{"compound": "Rb5AuI4", "space_group": "No. 139", "method": "r²SCAN", "volume [Å³/atom]": 49.2}
{"compound": "PbPtSe", "space_group": "P213", "system": "(100) surface", "method": "r²SCAN", "surface energy [J/m2]": 0.69}
{"compound": "Ba2Pd4ZnSn3", "space_group": "No. 115", "method": "r²SCAN", "reflectance (450 nm) [%]": 38, "reflectance (550 nm) [%]": 62, "reflectance (633 nm) [%]": 63, "reflectance (650 nm) [%]": 63}
{"compound": "LuPt2Si", "space_group": "No. 62", "system": "dilute B substituting for Si", "method": "r²SCAN", "heat of solution at saturation [eV]": 0.96, "change of volume [Å³ per solute atom]": -6.4}
{"compound": "Mg3GeO", "space_group": "Pm-3m", "method": "rev-vdW-DF2", "volume [Å³/atom]": 15.0}
{"compound": "Mo3MnC2", "space_group": "No. 7", "method": "r²SCAN", "bulk modulus [GPa]": 253}
{"compound": "palladium selenite (PdSeO3)", "space_group": "No. 11", "system": "O 1s core level, reference: IrO2, in space group 136", "method": "r²SCAN", "binding energy from the valence band top [eV]": 530.29, "binding energy shift [eV]": 0.29, "initial state part of the shift [eV]": -0.86, "screening part of the shift [eV]": 1.15}
{"compound": "MnVO4", "space_group": "No. 74", "system": "start: r²SCAN", "method": "spin-polarised G0W0@r2SCAN (with PBEsol+U's spin-orbit coupling added)", "band gap by G0W0 from r2SCAN with spin-orbit coupling [eV]": 2.04, "splitting of the conduction edge between the spins by G0W0 from r2SCAN with spin-orbit coupling [eV]": 0.00, "margin from the conduction edge up to the lowest empty d level by G0W0 from r2SCAN with spin-orbit coupling [eV]": 0.00}
{"compound": "LaGaF6", "space_group": "No. 225", "method": "r²SCAN", "volume [Å³/atom]": 18.8}
{"compound": "GaBr2I", "space_group": "No. 12", "method": "r2SCAN+D3(BJ)", "lowest optical phonon at the zone centre (negative if imaginary) [cm⁻¹]": 25.48}
{"compound": "Y12Co6Pb", "space_group": "No. 204", "method": "r²SCAN", "mean Bader charge (Y) [e]": 1.25, "mean Bader charge (Co) [e]": -1.87, "mean Bader charge (Pb) [e]": -2.33}
{"compound": "Sc3Rh2Si4", "space_group": "Pnma", "method": "r²SCAN", "plasma frequency [eV]": 1.98, "rms Fermi velocity [×10⁵ m/s]": 2.41, "resistivity times mean free path [×10⁻¹⁶ Ω m²]": 34.0, "lowest plasma frequency [eV]": 1.33, "highest plasma frequency [eV]": 2.79, "resistivity times mean free path along best axis [×10⁻¹⁶ Ω m²]": 19.2}
{"compound": "ordered GaSb0.75As0.25", "space_group": "No. 121", "system": "As monovacancy", "method": "r2SCAN+rVV10 with HSE06 band edges", "emission width at 300 K (hole capture at charge 0) [eV]": 0.22}
{"compound": "Fe9Ga7O24", "space_group": "No. 1", "method": "r²SCAN", "largest atomic moment [μB]": 3.82, "magnetisation [T]": 0.00, "lead of parallel spins over the best other order [meV per magnetic atom]": -215}
{"compound": "(0001) TlScS2 surface", "space_group": "No. 166", "method": "r2SCAN+rVV10", "surface ionization energy [eV]": 4.28}
{"compound": "Ba2Fe(BO3)2", "space_group": "No. 2", "method": "r2SCAN+U", "distance to the next valence band of its spin [eV]": 1.18}